First-principles data

Within r²SCAN, orthorhombic ordered Ta0.5Nb0.5CuAl (space group Amm2) is found to have a magnitude of the Nb quadrupole coupling constant of 12.5 MHz and a max. NQR freq. (Nb) of 2.05 MHz.
Within r²SCAN, rhombohedral LaSc2Ni9 (space group R-3m) is found to have a magnitude of the Sc quadrupole coupling constant of 3.70 MHz and a max. NQR freq. (Sc) of 0.792 MHz.
Within r²SCAN+rVV10, C10H13BrO4S (space group P-1) is found to have a magnitude of the Br quadrupole coupling constant of 571 MHz and a max. NQR freq. (Br) of 286 MHz.
Within r²SCAN+rVV10, rhombohedral Cs2K2CdSb2 (space group R-3m) is found to have a magnitude of the Sb quadrupole coupling constant of 207 MHz and a max. NQR freq. (Sb) of 62.0 MHz.
tetragonal Fe9ZnGe2 (space group I4/mmm) was studied in r²SCAN, where its magnitude of the Ge quadrupole coupling constant equals 2.89 MHz and its max. NQR freq. (Ge) equals 0.482 MHz.
BaInTe2 (space group P21/c) was studied in r²SCAN+rVV10, where its magnitude of the In quadrupole coupling constant equals 132 MHz and its max. NQR freq. (In) equals 21.4 MHz.
CuTaNbTe4 (space group Pm) was studied in r²SCAN, where its magnitude of the Ta quadrupole coupling constant equals 597 MHz, its max. NQR freq. (Ta) equals 124 MHz, its electric field gradient V_zz at Nb equals 4.62 ×10²¹ V/m², its asymmetry parameter of the electric field gradient at Nb equals 0.37, its magnitude of the Nb quadrupole coupling constant equals 35.8 MHz and its max. NQR freq. (Nb) equals 5.90 MHz.
cubic BaPtAs (space group P213) was studied in r²SCAN+rVV10, where its magnitude of the As quadrupole coupling constant equals 31.8 MHz and its max. NQR freq. (As) equals 15.9 MHz.
tetragonal PtCu4Zn4 (space group I4/mmm) was studied in r²SCAN, where its magnitude of the Zn quadrupole coupling constant equals 4.18 MHz and its max. NQR freq. (Zn) equals 1.15 MHz.
Within r²SCAN+rVV10, monoclinic ordered Cs0.5K0.5TlCl2 (space group P2/m) is found to have a magnitude of the K quadrupole coupling constant of 0.671 MHz and a max. NQR freq. (K) of 0.373 MHz.
Within r²SCAN+rVV10, CsKUS3 (space group C2/c) is found to have a magnitude of the K quadrupole coupling constant of 2.39 MHz and a max. NQR freq. (K) of 1.25 MHz.
Li2Ba2US5 (space group C2/m) was studied in r²SCAN, where its magnitude of the Ba quadrupole coupling constant equals 41.5 MHz and its max. NQR freq. (Ba) equals 21.8 MHz.
tetragonal Cs2CaMgAs2 (space group P-4m2) was studied in r²SCAN+rVV10, where its magnitude of the Ca quadrupole coupling constant equals 1.60 MHz, its max. NQR freq. (Ca) equals 0.344 MHz, its electric field gradient V_zz at Mg equals 1.01 ×10²¹ V/m², its asymmetry parameter of the electric field gradient at Mg equals 0.00, its magnitude of the Mg quadrupole coupling constant equals 4.87 MHz and its max. NQR freq. (Mg) equals 1.46 MHz.
tetragonal Zr2ZnIn (space group P4/mmm) was studied in r²SCAN, where its magnitude of the Zn quadrupole coupling constant equals 12.0 MHz, its max. NQR freq. (Zn) equals 3.60 MHz, its electric field gradient V_zz at In equals -13.7 ×10²¹ V/m², its asymmetry parameter of the electric field gradient at In equals 0.00, its magnitude of the In quadrupole coupling constant equals 255 MHz and its max. NQR freq. (In) equals 42.5 MHz.
Within r²SCAN, monoclinic ZrAu6Al (space group C2/m) is found to have a magnitude of the Al quadrupole coupling constant of 4.95 MHz and a max. NQR freq. (Al) of 1.42 MHz.
Within r²SCAN, orthorhombic strontium niobium oxynitride (space group Ima2) is found to have a magnitude of the Nb quadrupole coupling constant of 57.2 MHz, a max. NQR freq. (Nb) of 9.54 MHz, an electric field gradient V_zz at N of -3.08 ×10²¹ V/m², an asymmetry parameter of the electric field gradient at N of 0.25, a magnitude of the N quadrupole coupling constant of 1.52 MHz and a max. NQR freq. (N) of 1.24 MHz.